Computed values

r²SCAN+U predicts that La2NiO3F2 (space group Cccm, no. 66) has a maximum sphere-projected spin moment of 1.67 μ_B, an avg. spin splitting (VBM − 1 eV to VBM) of 0.016 eV, an average spin splitting in the lowest 1 eV of unoccupied states of 0.022 eV and an energy change from the most favourable altermagnetic order to the most favourable competing order of -0.2 meV per magnetic atom. DFT-r2SCAN gives NbMnFeCo (space group F-43m) a volume of 13 Å3/atom.